## Ca2CuSb2 in Cmc21, 121Sb Mössbauer spectrum
r2SCAN+rVV10 results
mean isomer shift against InSb: 1.04 mm/s

## LaIn₂Sb₂ in Cmcm, No. 63, Mössbauer hyperfine parameters of 121Sb
r2SCAN+rVV10 results
mean isomer shift against InSb: -0.46 mm/s

## La₂RhCu₃Sb₄ in P-4m2, No. 115, Mössbauer hyperfine parameters of 121Sb
r2SCAN results
mean isomer shift against InSb: 0.60 mm/s

## La₂Sb₂O₇ in P1, No. 1, Mössbauer hyperfine parameters of 121Sb
r2SCAN results
mean isomer shift against InSb: 1.81 mm/s